{"compound": "tetragonal LaSbS", "space_group": "I4/mmm", "method": "r²SCAN+rVV10", "net magnetization [μB/atom]": 0.00}
{"compound": "orthorhombic LiGeSbTe", "space_group": "Pmn2_1", "method": "hybrid DFT (HSE06)", "net magnetization [μB/atom]": 0.00}
{"compound": "cubic barium zirconate", "method": "r²SCAN+rVV10", "net magnetization [μB/atom]": 0.00}
{"compound": "orthorhombic radium lutetium oxide RaLu2O4", "space_group": "Cmcm", "method": "hybrid DFT (HSE06)", "net magnetization [μB/atom]": 0.00}
{"compound": "trigonal RbNaBe2(BO3)2", "space_group": "P-3m1", "method": "hybrid DFT (HSE06)", "net magnetization [μB/atom]": 0.00}
{"compound": "monoclinic AcThB2C2", "space_group": "C2/m", "method": "DFT (r2SCAN)", "net magnetization [μB/atom]": 0.00}
{"compound": "monoclinic BiCd4O(BO3)3", "space_group": "Cm", "method": "hybrid DFT (HSE06)", "net magnetization [μB/atom]": 0.00}
{"compound": "hexagonal RbCr2AsSe2", "space_group": "P-6m2", "method": "r²SCAN+rVV10", "net magnetization [μB/atom]": 0.00}
{"compound": "orthorhombic K2NiBr3Cl", "space_group": "Immm", "method": "r²SCAN+rVV10", "net magnetization [μB/atom]": 0.00}
{"compound": "tetragonal H4P4O12", "space_group": "I-4", "method": "DFT (r2SCAN)", "net magnetization [μB/atom]": 0.00}
{"compound": "cubic cesium rubidium selenide CsRbSe", "space_group": "F-43m", "method": "DFT (PBE)", "net magnetization [μB/atom]": 0.00}
{"compound": "trigonal lithium strontium sulfide Li2SrS2", "space_group": "P-3m1", "method": "r²SCAN+rVV10", "net magnetization [μB/atom]": 0.00}